First-principles data

Compound & Symmetry & Method & Result \\
\hline
BaSrZrSnO₆ & F4̄3m, No. 216 & DFT (r2SCAN) & average Bader volume of Ba 21.8 Å3; average Bader volume of Sr 17.4 Å3; average Bader volume of Zr 9.7 Å3; average Bader volume of Sn 9.4 Å3; average Bader volume of O 13.8 Å3 \\
Ca13Nb3Si8O36 & P1 & DFT (r2SCAN) & average Bader volume of Ca 12.0 Å3; average Bader volume of Nb 9.9 Å3; average Bader volume of Si 2.8 Å3; average Bader volume of O 15.8 Å3 \\
K₃PaSn₂Te₆ & C2/m, No. 12 & r2SCAN+rVV10 & average Bader volume of K 22.7 Å3; average Bader volume of Pa 22.6 Å3; average Bader volume of Sn 26.0 Å3; average Bader volume of Te 48.3 Å3 \\
Mn₂NiCuSb₂ & R3m, No. 160 & DFT (r2SCAN) & average Bader volume of Mn 13.3 Å3; average Bader volume of Ni 14.6 Å3; average Bader volume of Cu 14.9 Å3; average Bader volume of Sb 25.7 Å3 \\
Ba2Au4AlSi3 & P-4m2 & DFT (r2SCAN) & average Bader volume of Ba 24.1 Å3; average Bader volume of Au 26.2 Å3; average Bader volume of Al 9.8 Å3; average Bader volume of Si 17.4 Å3 \\
HNO₃ & P2₁/c, No. 14 & r2SCAN+rVV10 & average Bader volume of N 5.5 Å3; average Bader volume of H 1.4 Å3; average Bader volume of O 14.6 Å3 \\
RbY₂CuS₄ & Cmcm, No. 63 & DFT (r2SCAN) & average Bader volume of Rb 25.1 Å3; average Bader volume of Y 14.6 Å3; average Bader volume of Cu 13.5 Å3; average Bader volume of S 29.8 Å3 \\
CaNiCoF₆ & P4₂nm, No. 102 & r2SCAN+U & average Bader volume of Ca 11.5 Å3; average Bader volume of Ni 9.1 Å3; average Bader volume of Co 9.5 Å3; average Bader volume of F 14.2 Å3 \\
CoRh5Zn4 & P4/mmm & DFT (r2SCAN) & average Bader volume of Co 10.2 Å3; average Bader volume of Rh 16.1 Å3; average Bader volume of Zn 10.5 Å3 \\
La₂ScSi₂ & Immm, No. 71 & DFT (r2SCAN) & average Bader volume of La 25.9 Å3; average Bader volume of Sc 17.5 Å3; average Bader volume of Si 29.8 Å3 \\
Ba3Ni2Zn & Pnma & DFT (r2SCAN) & average Bader volume of Ba 33.2 Å3; average Bader volume of Ni 31.4 Å3; average Bader volume of Zn 23.0 Å3 \\
RbLi₂PSe₄ & I4̄2m, No. 121 & r2SCAN+rVV10 & average Bader volume of Rb 25.5 Å3; average Bader volume of Li 4.3 Å3; average Bader volume of P 14.8 Å3; average Bader volume of Se 38.6 Å3 \\
Ca₂Ag₅Ga₂ & P4/mmm, No. 123 & DFT (r2SCAN) & average Bader volume of Ca 14.0 Å3; average Bader volume of Ag 23.1 Å3; average Bader volume of Ga 20.4 Å3 \\
Tl₃BiPu₂Te₆ & C2/m, No. 12 & r2SCAN+rVV10 & average Bader volume of Tl 32.2 Å3; average Bader volume of Bi 26.8 Å3; average Bader volume of Pu 23.7 Å3; average Bader volume of Te 42.3 Å3 \\
WPt8Zn2 & C2/m & DFT (r2SCAN) & average Bader volume of W 12.4 Å3; average Bader volume of Pt 16.5 Å3; average Bader volume of Zn 10.2 Å3 \\
HfZrSi₂ & P2₁/m, No. 11 & DFT (r2SCAN) & average Bader volume of Hf 14.9 Å3; average Bader volume of Zr 14.7 Å3; average Bader volume of Si 19.8 Å3 \\
Ti₄Ta₂Au₃C₃ & C2/c, No. 15 & DFT (r2SCAN) & average Bader volume of Ti 9.2 Å3; average Bader volume of Ta 13.3 Å3; average Bader volume of Au 23.1 Å3; average Bader volume of C 12.3 Å3 \\
Mg2Zr3TaN6 & C2/m & DFT (r2SCAN) & average Bader volume of Mg 4.6 Å3; average Bader volume of Zr 11.0 Å3; average Bader volume of Ta 10.8 Å3; average Bader volume of N 13.5 Å3 \\
Ag₂Zr(SeO₃)₂F₂ & Cmce, No. 64 & DFT (r2SCAN) & average Bader volume of Ag 19.3 Å3; average Bader volume of Zr 9.6 Å3; average Bader volume of Se 15.0 Å3; average Bader volume of O 13.4 Å3; average Bader volume of F 12.3 Å3 \\
TmPdGa2 & Cmcm & DFT (r2SCAN) & average Bader volume of Tm 15.5 Å3; average Bader volume of Pd 21.0 Å3; average Bader volume of Ga 17.3 Å3 \\
Sr2RuTaO6 & Fm-3m & DFT (r2SCAN) & average Bader volume of Sr 16.1 Å3; average Bader volume of Ru 11.1 Å3; average Bader volume of Ta 8.8 Å3; average Bader volume of O 12.4 Å3 \\
TlCd2NpO6 & R3 & DFT (r2SCAN) & average Bader volume of Tl 25.0 Å3; average Bader volume of Cd 15.2 Å3; average Bader volume of Np 13.5 Å3; average Bader volume of O 14.5 Å3 \\
Ca5Sb4 & Cmce & r2SCAN+rVV10 & average Bader volume of Ca 15.5 Å3; average Bader volume of Sb 48.7 Å3 \\
K₂CuAs & Cmcm, No. 63 & r2SCAN+rVV10 & average Bader volume of K 22.5 Å3; average Bader volume of Cu 24.4 Å3; average Bader volume of As 39.0 Å3 \\